- InPd3 (Pmmn): r²SCAN perceptual lightness L* 82, CIE a* 0.00, colour coordinate b* 5, chroma C* 5
- NiAuZn3 (P21/m): r²SCAN perceptual lightness L* 81, CIE a* 2, colour coordinate b* -2, chroma C* 3
- ScYCa2S4 (P2/m): r²SCAN perceptual lightness L* 47, CIE a* 29, colour coordinate b* 30, chroma C* 42
- BaSrZn10 (Pmmm): r²SCAN perceptual lightness L* 85, CIE a* -1, colour coordinate b* -3, chroma C* 3
- LaRhSn5 (P4/mmm): r²SCAN perceptual lightness L* 84, CIE a* 0.00, colour coordinate b* 2, chroma C* 2
- In4Sn2Bi5 (C2/m): r²SCAN+rVV10 perceptual lightness L* 90, CIE a* 0.00, colour coordinate b* 3, chroma C* 3
- HfMgB4 (Immm): r²SCAN perceptual lightness L* 71, CIE a* 3, colour coordinate b* -2, chroma C* 4
- PtNiS4 (C2/m): r²SCAN+rVV10 perceptual lightness L* 74, CIE a* 1, colour coordinate b* -1, chroma C* 1
- Ba2In6Sn3 (P-62m): r²SCAN perceptual lightness L* 84, CIE a* 0.00, colour coordinate b* -2, chroma C* 2
- PtPr (Cmcm): r²SCAN perceptual lightness L* 74, CIE a* -1, colour coordinate b* -4, chroma C* 4
- Ga2IrLa8 (C2/m): r²SCAN perceptual lightness L* 83, CIE a* -1, colour coordinate b* 2, chroma C* 2
- Al2Rh3Hf (P4/mmm): r²SCAN perceptual lightness L* 78, CIE a* -2, colour coordinate b* 10, chroma C* 10
- Y4Ni3Si (Pmm2): r²SCAN perceptual lightness L* 81, CIE a* -2, colour coordinate b* 7, chroma C* 8
- HfTaN (P3m1): r²SCAN perceptual lightness L* 76, CIE a* 0.00, colour coordinate b* 3, chroma C* 3
- Rh2TiHf (Fm-3m): r²SCAN perceptual lightness L* 64, CIE a* 6, colour coordinate b* -5, chroma C* 8
- Ga3Pd4ScCa2 (P-4m2): r²SCAN perceptual lightness L* 82, CIE a* -4, colour coordinate b* 10, chroma C* 11
- PdIrTa2 (P4/mmm): r²SCAN perceptual lightness L* 80, CIE a* 0.00, colour coordinate b* 2, chroma C* 2
- Zn2AuMn (Fm-3m): r²SCAN perceptual lightness L* 73, CIE a* 15, colour coordinate b* 9, chroma C* 18
- NbSc3 (I4/mmm): r²SCAN perceptual lightness L* 79, CIE a* 4, colour coordinate b* 0.00, chroma C* 4
- CsCl-type neptunium arsenide (Pm-3m): r²SCAN perceptual lightness L* 74, CIE a* -4, colour coordinate b* 5, chroma C* 7
- Al5Cu2Sr (Immm): r²SCAN perceptual lightness L* 83, CIE a* -3, colour coordinate b* -2, chroma C* 4
- Co3FeTa2 (R-3m): r²SCAN perceptual lightness L* 81, CIE a* 0.00, colour coordinate b* 1, chroma C* 1
- Ca2AuGa12 (P4/mmm): r²SCAN perceptual lightness L* 82, CIE a* -1, colour coordinate b* -3, chroma C* 3
- Zn2Rh4TiZr (P4/mmm): r²SCAN perceptual lightness L* 71, CIE a* 13, colour coordinate b* -11, chroma C* 17
- FeMn4V5 (P4/mmm): r²SCAN perceptual lightness L* 75, CIE a* 2, colour coordinate b* -1, chroma C* 2
- ZnSc3N (Imma): r²SCAN perceptual lightness L* 74, CIE a* -2, colour coordinate b* 1, chroma C* 2
- HgAsP (Cm): r²SCAN+rVV10 perceptual lightness L* 71, CIE a* 0.00, colour coordinate b* -2, chroma C* 2
- TiZr3 (P63/mmc): r²SCAN perceptual lightness L* 84, CIE a* -2, colour coordinate b* 3, chroma C* 3
- VMo2Ir3 (Pmmm): r²SCAN perceptual lightness L* 83, CIE a* -2, colour coordinate b* 0.00, chroma C* 2
- IrRuCoTa (Pmmm): r²SCAN perceptual lightness L* 81, CIE a* -1, colour coordinate b* -1, chroma C* 2
- Ga4AuPt2 (C2/m): r²SCAN perceptual lightness L* 77, CIE a* 3, colour coordinate b* 5, chroma C* 6
- Zn6HfMg (Amm2): r²SCAN perceptual lightness L* 83, CIE a* 0.00, colour coordinate b* 1, chroma C* 1